Computed values

## MgAg5Al2 (space group I4/mmm, no. 139)
DFT (r2SCAN) results
Ag 4d orbital occupancy per atom: 9.8
band center ε_4d − EF of occupied Ag states: -5.53 eV
Al 3p orbital occupancy per atom: 2.8
band center ε_3p − EF of occupied Al states: -3.56 eV

## SrInIO6 (space group P-31c)
DFT (r2SCAN) results
In 5s orbital occupancy per atom: 0.5
band center ε_5s − E_VBM of occupied In states: -4.79 eV
In 5p orbital occupancy per atom: 0.7
band center ε_5p − E_VBM of occupied In states: -3.19 eV
I 5p orbital occupancy per atom: 1.4
band center ε_5p − E_VBM of occupied I states: -5.63 eV

## CaInUCl6 (space group P-31c)
r2SCAN+U results
Cl 3p orbital occupancy per atom: 5.5
band center ε_3p − E_VBM of occupied Cl states: -4.11 eV

## GdFeCoSi2 (space group I-4m2, no. 119)
DFT (r2SCAN) results
Gd 5d orbital occupancy per atom: 2.3
band center ε_5d − EF of occupied Gd states: -2.94 eV
Gd 4f orbital occupancy per atom: 7.0
band center ε_4f − EF of occupied Gd states: -4.82 eV
Fe 3d orbital occupancy per atom: 7.0
band center ε_3d − EF of occupied Fe states: -1.81 eV